DFT results

According to PBE+D3(BJ), NbPtS4 in P2/m has a volume of the unit cell of 112.7 Å³, a number of formula units Z of 1 and a volume per atom of 18.78 Å³. According to RPBE, orthorhombic CsPbBr3 in Pnma has a cell volume V of 903.4 Å³ and a number of atoms in the cell of 20.